Simulation summary

| crystal | symmetry | system | functional | result |
|---|---|---|---|---|
| TaCo3Ga2 | P-3m1 | - | DFT (r2SCAN) | R(450 nm) 48 %; R(550 nm) 48 %; R(633 nm) 50 %; R(650 nm) 50 % |
| double perovskite Ba$_{2}$CaReO$_{6}$ | I4/m | - | hybrid DFT (HSE06) | theoretical E$_{g}$ 0.00 eV |
| tetragonal Sn$_{2}$TiO$_{4}$ | P4$_{2}$/mbc | ε$_{biax}$ = +4.5% in the (001) plane, all other strains zero | DFT (r2SCAN) | CBM effective mass 1.17 m0 |
| Sr3MgRh3 | Cmcm | - | DFT (r2SCAN) | real part of the relative permittivity at 633 nm 0.92; Im(ε) at 633 nm 16 |
| orthorhombic Ti$_{2}$V$_{2}$C$_{3}$N | Cmmm | - | hybrid DFT (HSE06) | density of electronic states g(E) within roughly 0.2 eV on either side of the Fermi level 0.296 states/eV per atom |
| monoclinic NaV$_{2}$O$_{4}$ | C2/c | - | r2SCAN+U | V$_{zz}$ at the Na nucleus -1.22 ×10²¹ V/m²; asymmetry parameter η of the Na EFG tensor 0.41; magnitude of the Na quadrupole coupling constant 3.06 MHz; highest nuclear quadrupole resonance frequency of sodium 1.57 MHz; V$_{zz}$ at the V nucleus 4.32 ×10²¹ V/m²; asymmetry parameter η of the V EFG tensor 0.83 |
| monoclinic ordered Y$_{2}$In$_{1.5}$Ga$_{0.5}$Se | Pm | - | DFT (r2SCAN) | lowest optical-branch frequency at the BZ center (negative for an imaginary mode) 56.97 cm^-1 |
| Ag3BiCd2O6 | C2/m | at 300 K | DFT (r2SCAN) | cubic force at classical thermal amplitudes (% of harmonic) 19; percentage contribution of four-phonon processes to the scattering of heat-carrying phonons 26; 100 × κ$_{C}$/(κ$_{P}$ + κ$_{C}$) 5 |
| monoclinic CuAuS$_{4}$ | P2/c | - | HSE06 + SOC | intrinsic σ/τ along the most conductive axis at 600 K 0.0091 ×10¹⁸ per Ω m s; intrinsic σ/τ along the most conductive axis at 900 K 0.20 ×10¹⁸ per Ω m s; undoped electrical conductivity over relaxation time along the second principal axis at 600 K 0.0077 ×10¹⁸ per Ω m s; undoped electrical conductivity over relaxation time along the second principal axis at 900 K 0.16 ×10¹⁸ per Ω m s; intrinsic conductivity per relaxation time σ/τ at 600 K along the least conductive axis 0.0035 ×10¹⁸ per Ω m s; intrinsic conductivity per relaxation time σ/τ at 900 K along the least conductive axis 0.072 ×10¹⁸ per Ω m s |
| monoclinic K$_{2}$S$_{2}$O$_{5}$ | P2$_{1}$/m | - | DFT (r2SCAN) | average vibrational frequency of the potassium atoms 121 cm^-1; average vibrational frequency of the sulfur atoms 526 cm^-1; average vibrational frequency of the oxygen atoms 433 cm^-1 |
| K3U2PuS6 | C2/m | - | r2SCAN+rVV10 | heat of formation -1.85 eV per atom |
| monoclinic Y$_{2}$Cr$_{4}$Co$_{3}$C$_{3}$ | C2/c | - | DFT (r2SCAN) | average volume per atom 12.7 Å^3/atom |